Simulation summary

| Crystal | Symmetry | Functional | Intensity reflection coefficient at 450 nm [%] | Intensity reflection coefficient at 550 nm [%] | Intensity reflection coefficient at 633 nm [%] | Intensity reflection coefficient at 650 nm [%] |
|---|---|---|---|---|---|---|
| HfPt2Al3 | Pmc21, orthorhombic | DFT (r2SCAN) | 56 | 59 | 57 | 57 |
| TaRu7 | P-6m2, hexagonal | DFT (r2SCAN) | 67 | 70 | 70 | 70 |
| Fe3Ga2 | R-3m, rhombohedral | DFT (r2SCAN) | 54 | 59 | 60 | 60 |
| Sc4Mg5Pd2 | P2/m, monoclinic | DFT (r2SCAN) | 50 | 56 | 60 | 61 |
| Rh2VAl | I4/mmm, tetragonal | DFT (r2SCAN) | 54 | 57 | 54 | 53 |
| Sc2Zn6Ge3 | P-62m, hexagonal | DFT (r2SCAN) | 57 | 62 | 62 | 62 |
| CaAg2In3 | Immm, orthorhombic | DFT (r2SCAN) | 71 | 75 | 76 | 76 |
| MgMnRu2 | P4/mmm | DFT (r2SCAN) | 60 | 63 | 62 | 60 |
| Ca2Pd3PtSn4 | P-4m2, tetragonal | DFT (r2SCAN) | 44 | 63 | 72 | 72 |
| BaIn3 | P63/mmc, hexagonal | DFT (r2SCAN) | 55 | 56 | 61 | 63 |
| Ca5YbO6 | C2/m, monoclinic | DFT (r2SCAN) | 9 | 9 | 9 | 9 |
| Ta5NiRu6 | Immm, orthorhombic | DFT (r2SCAN) | 58 | 55 | 56 | 57 |
| SrNiBi2 | C2/m | r²SCAN+rVV10 | 33 | 56 | 63 | 64 |
| Cs3Cu2CdBr9 | P-3m1, trigonal | r²SCAN+U+rVV10 | 8 | 2 | 5 | 10 |
| LaCu3Zn2 | Cmmm, orthorhombic | DFT (r2SCAN) | 48 | 59 | 72 | 75 |
| La2Zn4InSi3 | P-4m2 | DFT (r2SCAN) | 56 | 56 | 57 | 57 |